DFT (r2SCAN) predicts that CaRuGe (Pnma, no. 62) has a magnetization M of 0.0 Bohr magnetons per atom.

DFT (PBEsol) predicts that Ba$_3$Ti$_2$SnO$_9$ (Pmm2, no. 25) (ε = +4.5% along [010], all other strain components zero) has a mean nearest-neighbour (NN) spacing of 2.133 angstrom, a shortest Sn–neighbor distance in the first coordination shell of 2.011 angstrom and a maximum distance from Sn to its first-shell neighbors of 2.202 angstrom.